Calculated properties

Formula; Symmetry; Case; Method; Result; experimental value
Al₈PAs₇; R3, No. 146; Pᵢ× defect, 64-atom supercell, referenced to the pure elements; DFT-PBEsol; E_form 2.05 eV; -
BaCaGeBi; Pmmm, No. 47; -; PET-OMAD-S (machine-learned potential); bulk modulus 36 GPa; -
InCu₂Zr₂; P4/mbm, No. 127; -; DFT-r2SCAN; volume 18.0 Å³/atom; -
zinc hexafluoroantimonate; P1̄, No. 2; -; r2SCAN and r2SCAN+rVV10; low-frequency dielectric constant 5.0; -
Zn₂Pt₂Ba; I4/mmm, No. 139; at 1 GPa; DFT-HSE06; density of states N(E) averaged over approximately EF ± 0.2 eV 0.269 states/eV per atom; -
lithium carbodiimide; I4/mmm, No. 139; -; DFT-HSE06; "calculated smallest direct gap 4.87 eV; ρ 1.53 g/cm3; energy relative to competing phases -326 meV/atom"; density = 1.51 g/cm³ (tetragonal)
Mo₄VTi₃; Immm, No. 71; -; DFT-r2SCAN; Fermi-level density of states 1.16 per eV per atom; -
Al₂Ga₆Ag; P6̄m2, No. 187; -; DFT-r2SCAN; ρ 6.19 g/cm3; -